Simulation summary

Ti3TeS2Se3, ultrathin sheet by LDA (remark: doubtful: the cell and its end members may not have kept one structure) -> enthalpy of mixing from the two-dimensional end members TiSSe and TiTeSe of the same structure type 14.11 meV per atom